DFT results

compound	space group	theory	remark	ΔE_mix vs. P21/m TaSe3 and P21/m TaS3 [meV/atom]
ordered TaSe1.5S1.5	Pm	LDA	doubtful: it includes the strain energy of another functional's geometry	12.43